First-principles data

Formula, Symmetry, Method, Remark, Result
cesium lithium chloride CsLiCl2, "C2/c, No. 15", PBEsol, -, magnetic moment 0.00 μB per formula unit
samarium nickel germanide SmNi4Ge, "Cmmm, No. 65", PBE, 4f moments left out, magnetic moment 0.00 μB per formula unit
LiTaIr2, Fm-3m, r2SCAN, -, net magnetic moment 0.00 μB per formula unit
GaMg2N4P, "Pc, No. 7", r2SCAN, -, total magnetic moment per formula unit 0.00 μB
Ac2Fe3Si4, Cmcm, r2SCAN, -, total spin moment 0.00 μB/formula unit
intermetallic Ir2FeNi, "I-4m2, No. 119", PBEsol+SOC, -, net magnetisation per formula unit 2.94 μ_B
RhIr3Si4, Pm, r2SCAN, -, magnetic moment per formula unit 0.11 μB
chromium oxide Cr3O5, "P-1, No. 2", r2SCAN+U, -, net moment 0.00 μB/formula unit
ZrTi2O, Cmmm, r2SCAN+rVV10, -, total spin moment per formula unit 0.00 μB
Ta7O15, I-4m2, r2SCAN+rVV10, -, magnetic moment 0.00 μB per formula unit
intermetallic Fe6CoPt, "P4/mmm, No. 123", PBE, -, magnetic moment per formula unit 18.24 μB
LiNbO3-type O3PbZn, -, r2SCAN+rVV10, -, magnetic moment 0.00 μB per formula unit
copper mercury indium sulfide Cu2HgIn2S5, "C2, No. 5", r2SCAN, -, magnetic moment 0.00 μB per formula unit
strontium calcium vanadium oxide SrCaVO4, "P4/nmm, No. 129", r2SCAN+U, -, net magnetic moment 0.00 μB/formula unit
hafnium iridium arsenide HfIrAs, "P63mc, No. 186", PBE, -, total spin moment 0.00 μB/formula unit
intermetallic Zr2Ni3Rh3, "Pmmm, No. 47", r2SCAN, -, magnetic moment 1.82 μB/formula unit